DFT results

Q: What does r2SCAN+rVV10 give for PbSnTe2 (space group Fd-3m, no. 227)?
A: The conventional cell volume (Z = 16) is 2109 Å³.

Q: What does DFT-PBEsol give for La2RhSn4 (space group Amm2, no. 38)?
A: The conventional cell volume is 363.8 Å³ and the number of atoms in the cell is 14.

Q: What does CHGNet 0.3.0 (machine-learned potential) give for L12 Pt3V?
A: The conventional cell volume is 59.98 Å³ and the number of atoms in the cell is 4.

Q: What does DFT-PBE give for Ba3Pb3S16V4 (space group C2/m, no. 12)?
A: The conventional cell volume (Z = 2) is 1395 Å³.

Task: estimate the DFT (LDA) result for IrSn2 (space group Fm-3m, no. 225).
Answer: conventional cell volume 251.7 Å³ and number of atoms in the cell 12

Task: estimate the rVV10 result for C8H12S4 (space group P-1, no. 2).
Answer: conventional cell volume (24 atoms) 261.8 Å³ and volume per atom 10.91 Å³

Q: What does DFT-r2SCAN give for Be2K3O6Pa (space group P-3m1, no. 164)?
A: The conventional cell volume is 193.3 Å³ and the number of formula units Z is 1.

Q: What does revTPSS give for NaPb2Rh (space group Cmcm, no. 63)?
A: The conventional cell volume (16 atoms) is 374.1 Å³.

Task: estimate the DFT-r2SCAN result for Sc5InN5 (space group P4/mmm).
Answer: conventional cell volume (11 atoms) 141.5 Å³

Task: estimate the DFT-PBEsol result for Zr6ScGa2N3 (space group C2/m).
Answer: conventional cell volume 390.2 Å³ and number of formula units Z 2

Task: estimate the r2SCAN+rVV10 result for As3Nd3Se2 (space group C2/m, no. 12).
Answer: conventional cell volume 408.8 Å³, number of formula units Z 2 and volume per atom 25.55 Å³

Task: estimate the SevenNet-0 (machine-learned potential) result for Ag4PdPt (space group Pmmm, no. 47).
Answer: conventional cell volume 102.4 Å³, number of atoms in the cell 6 and volume per atom 17.06 Å³